Computed values

monoclinic ZrO2 in P21/c, C on O's site next to Ca on Zr's site / PBE0 / metastable (0/−) level relative to the valence band maximum: 3.82 eV
anatase TiO2 in I41/amd, (Al_Ti–Mg_Ti) defect complex / HSE06 (remark: the host may rearrange around Al_Ti–Mg_Ti(0)) / metastable (0/−) level relative to the valence band maximum: 1.70 eV / metastable (0/−) level's depth below the conduction band minimum: 1.95 eV
monoclinic HfO2, (Al_Hf–Cu_i) defect complex / r²SCAN / metastable (0/−) level relative to the valence band maximum: 4.78 eV / metastable (−/2−) level relative to the valence band maximum: 4.03 eV
β-Ga2O3, (Al_Ga–S_O) defect complex / HSE06 (remark: Al_Ga–S_O(+6) can rearrange into a lower defect; Al_Ga–S_O(+6) may not be converged; the host may rearrange around Al_Ga–S_O(+6)) / metastable (6+/5+) level relative to the valence band maximum: 0.90 eV / metastable (6+/5+) level's depth below the conduction band minimum: 3.28 eV
InGaZnO4 in P2/m, N on O's site next to W on In's site, an ordered alloy / HSE06 (remark: N_O–W_In(+7) has rearranged away from the named sites; N_O–W_In(+7) may not be converged) / metastable (7+/6+) level relative to the valence band maximum: 0.72 eV / metastable (7+/6+) level's depth below the conduction band minimum: 2.26 eV
beta-Si3N4 in P63/m, C on Si's site next to Mg on Si's site / PBE0 (remark: some electrons of C_Si–Mg_Si(-4) may be the host's own; C_Si–Mg_Si(-4) may not be converged) / metastable (3−/4−) level relative to the valence band maximum: 5.37 eV
4H-SiC in P63mc, C on Si's site next to P on Si's site / r²SCAN / metastable (+/0) level relative to the valence band maximum: 2.46 eV / metastable (0/−) level relative to the valence band maximum: 2.56 eV
α-quartz SiO2 in P3221, F on O's site next to interstitial H / HSE06 / metastable (2+/+) level relative to the valence band maximum: 4.77 eV / metastable (2+/+) level's depth below the conduction band minimum: 3.01 eV / metastable (+/0) level relative to the valence band maximum: 1.18 eV / metastable (+/0) level's depth below the conduction band minimum: 6.61 eV / metastable (−/2−) level relative to the valence band maximum: 6.31 eV / metastable (−/2−) level's depth below the conduction band minimum: 1.47 eV
rutile SnO2 in P42/mnm, C on O's site / PBE0 (remark: C_O(+4) may not be converged; the host may rearrange around C_O(+4)) / metastable (5+/4+) level relative to the valence band maximum: 1.31 eV
zinc-blende ZnS in F-43m, Zn vacancy / HSE06 / metastable (0/−) level relative to the valence band maximum: 1.00 eV / metastable (0/−) level's depth below the conduction band minimum: 2.38 eV / metastable (−/2−) level relative to the valence band maximum: 0.87 eV / metastable (−/2−) level's depth below the conduction band minimum: 2.50 eV
ordered Hf0.5Zr0.5O2 in Pc, (Mg_Hf–Mg_Hf) defect complex, an ordered alloy / HSE06 (remark: the host may rearrange around Mg_Hf–Mg_Hf(-2)) / metastable (−/2−) level relative to the valence band maximum: 1.13 eV / metastable (−/2−) level's depth below the conduction band minimum: 4.46 eV / metastable (2−/3−) level relative to the valence band maximum: 2.30 eV / metastable (2−/3−) level's depth below the conduction band minimum: 3.28 eV
wurtzite AlN, (Hf_Al–N_i) defect complex / r²SCAN / metastable (0/−) level relative to the valence band maximum: 4.56 eV / metastable (−/2−) level relative to the valence band maximum: 2.94 eV
theta-Al2O3, (Mg_Al–H_i) defect complex / HSE06 / metastable (0/−) level relative to the valence band maximum: 6.08 eV / metastable (0/−) level's depth below the conduction band minimum: 0.49 eV / metastable (−/2−) level relative to the valence band maximum: 3.87 eV / metastable (−/2−) level's depth below the conduction band minimum: 2.70 eV
zinc-blende CdTe in F-43m, (P_Te–v_Cd) defect complex / HSE06 (remark: the host may rearrange around P_Te–v_Cd(+1); the host may rearrange around P_Te–v_Cd(0); P_Te–v_Cd can rearrange into a lower defect) / metastable (+/0) level relative to the valence band maximum: 0.82 eV / metastable (+/0) level's depth below the conduction band minimum: 0.70 eV
quartz-type GeO2, v_O center / HSE06 / metastable (2+/+) level relative to the valence band maximum: 3.19 eV / metastable (2+/+) level's depth below the conduction band minimum: 2.27 eV / metastable (+/0) level relative to the valence band maximum: 1.81 eV / metastable (+/0) level's depth below the conduction band minimum: 3.66 eV
zinc-blende BN, (O_N–H_i) defect complex / HSE06 / metastable (2+/+) level relative to the valence band maximum: 2.75 eV / metastable (2+/+) level's depth below the conduction band minimum: 3.05 eV / metastable (+/0) level relative to the valence band maximum: 2.19 eV / metastable (+/0) level's depth below the conduction band minimum: 3.60 eV